At the r²SCAN+U shifted to the HSE06 gap level, the thallium manganese fluoride Tl2MnF6 [Fm-3m, #225] shows a n(0) of 1.77, an ε_inf of 3.14, a refractive index at a wavelength of 589 nm of 1.81, an Abbe value of 30, an energy at which direct absorption first reaches 1 per micrometre of 4.57 eV and a theoretical offset of the absorption onset above the band gap of 0.79 eV. At the r²SCAN+rVV10 level, the manganese antimonide MnSb3 [Im-3, #204] shows an average Bader volume of Mn of 14.1 Å³ and an average Bader volume of Sb of 31.3 Å³.